{"compound": "CoTi2Ge2 (100)", "space_group": "#127", "system": "film 9.1 angstroms in thickness", "method": "GGA-PBEsol", "E_surf [J m⁻²]": 2.0}
{"compound": "SrPd3Bi2 (401)", "space_group": "#12", "method": "r2SCAN+rVV10", "remark": "perhaps lowered by a distortion", "E_surf [J m⁻²]": 0.9}
{"compound": "Sr32PbGe7N32 (13-1)", "space_group": "#5", "method": "r²SCAN", "E_surf [J m⁻²]": 0.8}
{"compound": "americium oxychloride (AmOCl)", "space_group": "#129", "system": "(100)-oriented surface, film 3.9 angstroms in thickness", "method": "GGA-PBEsol", "E_surf [J m⁻²]": 0.4}
{"compound": "MoIr3 (0001)", "space_group": "#194", "method": "r²SCAN", "E_surf [J m⁻²]": 2.7}
{"compound": "B6As", "space_group": "R-3m", "system": "(01-12) surface", "method": "r²SCAN", "E_surf [J m⁻²]": 2.4}
{"compound": "Cd2Ge2As3P", "space_group": "C2", "system": "(100) surface, ending in half a plane of As over CdGe", "method": "r2SCAN+rVV10", "E_surf [J m⁻²]": 0.8}
{"compound": "CaMg4Au (100)", "space_group": "#51", "system": "outermost layer a half-occupied layer of Mg, subsurface Mg and CaMgAu", "method": "r²SCAN", "E_surf [J m⁻²]": 0.9}
{"compound": "HfNbAs (001)", "space_group": "#62", "method": "r²SCAN", "E_surf [J m⁻²]": 1.9}
{"compound": "monoclinic double perovskite Sr2InNbO6 (010)", "system": "outermost layer O, subsurface O and Sr", "method": "r²SCAN", "E_surf [J m⁻²]": 1.3}
{"compound": "HfTiCN (10-14)", "space_group": "#160", "method": "r²SCAN", "E_surf [J m⁻²]": 1.6}
{"compound": "Ta2Cu (301)", "space_group": "#140", "method": "r²SCAN", "E_surf [J m⁻²]": 2.8}
{"compound": "Nb2VS4 (10-1)", "space_group": "#11", "method": "r²SCAN", "E_surf [J m⁻²]": 0.8}
{"compound": "InNb6Te3Se5 (11-20)", "space_group": "#174", "method": "r²SCAN", "E_surf [J m⁻²]": 0.8}
{"compound": "MoSi2-type Zr2Pd (110)", "space_group": "#139", "method": "r²SCAN", "E_surf [J m⁻²]": 1.8}
{"compound": "SiTe", "space_group": "Pnma", "system": "(011) surface", "method": "r2SCAN+D4", "E_surf [J m⁻²]": 0.2}
{"compound": "TaNb3Be4B4 (30-31)", "space_group": "#187", "method": "r²SCAN", "E_surf [J m⁻²]": 3.7}
{"compound": "Ti3Sb (101)", "space_group": "#140", "system": "film 11.6 angstroms in thickness", "method": "DFT-LDA", "remark": "doubtful: it includes the strain energy of another functional's geometry", "E_surf [J m⁻²]": 1.8}
{"compound": "Cu2CdGeTe3Se (010)", "space_group": "#8", "method": "r²SCAN", "E_surf [J m⁻²]": 0.5}
{"compound": "MnFeCo2 (331)", "space_group": "#225", "method": "r²SCAN", "E_surf [J m⁻²]": 2.8}
{"compound": "Ag4OF2", "space_group": "C2/m", "system": "(100) surface, ending in half a plane of F over 2 Ag", "method": "r²SCAN", "E_surf [J m⁻²]": 0.5}
{"compound": "YIn15Sb16 (021)", "space_group": "#8", "method": "r2SCAN+rVV10", "E_surf [J m⁻²]": 0.5}
{"compound": "V5Si (001)", "space_group": "#65", "method": "r²SCAN", "E_surf [J m⁻²]": 2.4}
{"compound": "Sc3TiN4", "space_group": "Cmmm", "system": "(010) surface", "method": "r²SCAN", "E_surf [J m⁻²]": 1.4}
{"compound": "V20Si4C7As (201)", "space_group": "#35", "method": "r²SCAN", "E_surf [J m⁻²]": 2.6}
{"compound": "TiV6Ge (321)", "space_group": "#200", "method": "r²SCAN", "E_surf [J m⁻²]": 2.5}
{"compound": "HfW4C5 (10-12)", "space_group": "#194", "method": "r²SCAN", "E_surf [J m⁻²]": 3.3}
{"compound": "Cu2CdSnSe3S (010)", "space_group": "#8", "system": "outermost layer a half-occupied layer of Cu2Se2, subsurface CdSnSeS", "method": "r²SCAN", "E_surf [J m⁻²]": 0.5}
{"compound": "Sc3Pd2Zn3 (10-10)", "space_group": "#189", "system": "film 6.0 angstroms in thickness", "method": "MACE-MPA-0 (machine-learned potential)", "E_surf [J m⁻²]": 1.3}
{"compound": "zinc tungstate (ZnWO4)", "space_group": "#14", "system": "(001)-oriented surface, film 10.3 angstroms in thickness", "method": "HSE", "E_surf [J m⁻²]": 0.5}
{"compound": "Ruddlesden–Popper Ba3Zr2O7 (001)", "system": "outermost layer O, subsurface Ba", "method": "r²SCAN", "E_surf [J m⁻²]": 0.6}
{"compound": "NbWTc2 (331)", "space_group": "#225", "method": "r²SCAN", "E_surf [J m⁻²]": 3.0}